crystal & symmetry & functional & result \\
\hline
TiO$_{6}$C$_{2}$ & #2 & r2SCAN+rVV10 & volume of the unit cell (54 atoms) 737.6 Å³ \\
Li4HfTe2I4 & P2/m & r2SCAN & unit cell volume 319.8 Å³; number of atoms in the cell 11 \\
MnOCl & P21/m & r2SCAN+rVV10 & unit cell volume (6 atoms) 98.58 Å³; volume per atom 16.43 Å³ \\
VTi$_{2}$Ge$_{2}$Si$_{4}$ & #21 & MACE-MPA-0 (machine-learned potential) & unit cell volume (18 atoms) 255.8 Å³ \\